Calculated properties

Rb2Li2ZrSe4 (C2/m); HSE06; calculated Eg 1.68 eV
KCeCuCl6 (C2/c); HSE06; calculated Eg 1.31 eV